Y6Ga2Bi [Immm] by DFT-r2SCAN -> E above hull 63 meV atom⁻¹, cohesion energy 4.20 eV atom⁻¹, density of states at the Fermi level 0.62 per eV per atom, Sommerfeld parameter γ from the bare DOS at E_F 13.05 mJ/(mol K²), mass density 5.80 g/cc, ΔH_f (incl. SOC) -0.562 eV atom⁻¹
Ti₅Co₄Ag [P4/mmm] by DFT-r2SCAN -> E above hull 45 meV atom⁻¹, cohesion energy 4.81 eV atom⁻¹, density of states at the Fermi level 0.60 per eV per atom, Sommerfeld parameter γ from the bare DOS at E_F 14.1 mJ/(mol K²), mass density 6.86 g/cc
Sr₂La₄Bi₃O₂ [I4/mmm] by r²SCAN+rVV10 -> E above hull 42 meV atom⁻¹, cohesion energy 4.98 eV atom⁻¹, density of states at the Fermi level 0.30 per eV per atom, Sommerfeld parameter γ from the bare DOS at E_F 7.7 mJ/(mol K²), mass density 7.07 g/cc, ΔH_f (incl. SOC) -1.855 eV atom⁻¹
Sc₃MgC [C2/m] by DFT-r2SCAN -> E above hull 60 meV atom⁻¹, cohesion energy 4.62 eV atom⁻¹, density of states at the Fermi level 0.62 per eV per atom, Sommerfeld parameter γ from the bare DOS at E_F 7.35 mJ/(mol K²), mass density 2.83 g/cc
Nb4VMo3 [Pmmm] by DFT-r2SCAN -> E above hull 25 meV atom⁻¹, cohesion energy 6.00 eV atom⁻¹, density of states at the Fermi level 0.78 per eV per atom, Sommerfeld parameter γ from the bare DOS at E_F 14.64 mJ/(mol K²), mass density 8.91 g/cc
InGaRhS₄ [Imma] by DFT-r2SCAN -> E above hull 84 meV atom⁻¹, cohesion energy 3.87 eV atom⁻¹, density of states at the Fermi level 0.27 per eV per atom, Sommerfeld parameter γ from the bare DOS at E_F 4.41 mJ/(mol K²), mass density 4.99 g/cc
Y2IrGe6 [Cmce] by DFT-r2SCAN -> E above hull 0.0 meV atom⁻¹, cohesion energy 4.93 eV atom⁻¹, density of states at the Fermi level 0.21 per eV per atom, Sommerfeld parameter γ from the bare DOS at E_F 4.41 mJ/(mol K²), mass density 7.51 g/cc, ΔH_f (incl. SOC) -0.630 eV atom⁻¹
PaNp₂S₆ [Immm] by DFT-r2SCAN -> E above hull 0.0 meV atom⁻¹, cohesion energy 5.60 eV atom⁻¹, density of states at the Fermi level 0.47 per eV per atom, Sommerfeld parameter γ from the bare DOS at E_F 10.08 mJ/(mol K²), mass density 7.16 g/cc, ΔH_f (incl. SOC) -1.920 eV atom⁻¹
LaMgGa₆ [Pmm2] by DFT-r2SCAN -> E above hull 132 meV atom⁻¹, cohesion energy 3.11 eV atom⁻¹, density of states at the Fermi level 0.38 per eV per atom, Sommerfeld parameter γ from the bare DOS at E_F 7.20 mJ/(mol K²), mass density 6.03 g/cc
AuHf₃N₂ [P6₃/mmc] by DFT-r2SCAN -> E above hull 99 meV atom⁻¹, cohesion energy 6.74 eV atom⁻¹, density of states at the Fermi level 0.55 per eV per atom, Sommerfeld parameter γ from the bare DOS at E_F 7.74 mJ/(mol K²), mass density 14.59 g/cc, ΔH_f (incl. SOC) -1.399 eV atom⁻¹
LuZrGe₄ [Amm2] by DFT-r2SCAN -> E above hull 0.0 meV atom⁻¹, cohesion energy 4.87 eV atom⁻¹, density of states at the Fermi level 0.27 per eV per atom, Sommerfeld parameter γ from the bare DOS at E_F 3.78 mJ/(mol K²), mass density 8.08 g/cc
Ba₂LaThO₆ [P2₁/c] by DFT-r2SCAN -> E above hull 86 meV atom⁻¹, cohesion energy 6.35 eV atom⁻¹, density of states at the Fermi level 0.44 per eV per atom, Sommerfeld parameter γ from the bare DOS at E_F 10.3 mJ/(mol K²), mass density 6.67 g/cc, ΔH_f (incl. SOC) -3.265 eV atom⁻¹
Mg2Rh5PtB2 [P4/mbm] by DFT-r2SCAN -> E above hull 23 meV atom⁻¹, cohesion energy 5.35 eV atom⁻¹, density of states at the Fermi level 0.74 per eV per atom, Sommerfeld parameter γ from the bare DOS at E_F 17.5 mJ/(mol K²), mass density 9.81 g/cc, ΔH_f (incl. SOC) -0.486 eV atom⁻¹
Ni₅RhSe₈ [F4̄3m] by DFT-r2SCAN -> E above hull 36 meV atom⁻¹, cohesion energy 3.85 eV atom⁻¹, density of states at the Fermi level 0.43 per eV per atom, Sommerfeld parameter γ from the bare DOS at E_F 14.1 mJ/(mol K²), mass density 6.83 g/cc
Cr2Th3N6 [I4/mmm] by DFT-r2SCAN -> E above hull 9 meV atom⁻¹, cohesion energy 6.35 eV atom⁻¹, density of states at the Fermi level 0.24 per eV per atom, Sommerfeld parameter γ from the bare DOS at E_F 6.2 mJ/(mol K²), mass density 10.15 g/cc, ΔH_f (incl. SOC) -1.479 eV atom⁻¹
Ag₃RhCl₂F₆ [C2/m] by DFT-r2SCAN -> E above hull 0.0 meV atom⁻¹, cohesion energy 3.14 eV atom⁻¹, density of states at the Fermi level 0.32 per eV per atom, Sommerfeld parameter γ from the bare DOS at E_F 9.1 mJ/(mol K²), mass density 5.21 g/cc
LiPb2MnO6 [R3] by DFT-r2SCAN -> E above hull 64 meV atom⁻¹, cohesion energy 4.24 eV atom⁻¹, density of states at the Fermi level 0.10 per eV per atom, Sommerfeld parameter γ from the bare DOS at E_F 2.4 mJ/(mol K²), mass density 7.99 g/cc, ΔH_f (incl. SOC) -1.435 eV atom⁻¹
SrAgPb₂Cl₈ [P2/m] by r²SCAN+rVV10 -> E above hull 87 meV atom⁻¹, cohesion energy 3.34 eV atom⁻¹, density of states at the Fermi level 0.24 per eV per atom, Sommerfeld parameter γ from the bare DOS at E_F 6.7 mJ/(mol K²), mass density 4.18 g/cc, ΔH_f (incl. SOC) -1.471 eV atom⁻¹
Ca₂AgSi₃ [Fddd] by DFT-r2SCAN -> E above hull 0.0 meV atom⁻¹, cohesion energy 4.02 eV atom⁻¹, density of states at the Fermi level 0.17 per eV per atom, Sommerfeld parameter γ from the bare DOS at E_F 2.40 mJ/(mol K²), mass density 3.51 g/cc
TaIrSi [Pnma] by DFT-r2SCAN -> E above hull 0.0 meV atom⁻¹, cohesion energy 7.46 eV atom⁻¹, density of states at the Fermi level 0.17 per eV per atom, Sommerfeld parameter γ from the bare DOS at E_F 1.20 mJ/(mol K²), mass density 15.14 g/cc, ΔH_f (incl. SOC) -0.871 eV atom⁻¹
Y₂Pt₉Al₁₆ [Immm] by DFT-r2SCAN -> E above hull 12 meV atom⁻¹, cohesion energy 5.39 eV atom⁻¹, density of states at the Fermi level 0.23 per eV per atom, Sommerfeld parameter γ from the bare DOS at E_F 14.9 mJ/(mol K²), mass density 8.79 g/cc, ΔH_f (incl. SOC) -1.049 eV atom⁻¹
Y4PtAg3 [Pmm2] by DFT-r2SCAN -> E above hull 15 meV atom⁻¹, cohesion energy 4.42 eV atom⁻¹, density of states at the Fermi level 0.68 per eV per atom, Sommerfeld parameter γ from the bare DOS at E_F 12.80 mJ/(mol K²), mass density 7.57 g/cc, ΔH_f (incl. SOC) -0.568 eV atom⁻¹
PdAu₅Ga₄ [C2/m] by DFT-r2SCAN -> E above hull 30 meV atom⁻¹, cohesion energy 3.50 eV atom⁻¹, density of states at the Fermi level 0.35 per eV per atom, Sommerfeld parameter γ from the bare DOS at E_F 8.4 mJ/(mol K²), mass density 12.58 g/cc, ΔH_f (incl. SOC) -0.248 eV atom⁻¹
Rh2SnBi [Pmc21] by DFT-r2SCAN -> E above hull 0.0 meV atom⁻¹, cohesion energy 4.46 eV atom⁻¹, density of states at the Fermi level 0.21 per eV per atom, Sommerfeld parameter γ from the bare DOS at E_F 1.96 mJ/(mol K²), mass density 11.32 g/cc, ΔH_f (incl. SOC) -0.307 eV atom⁻¹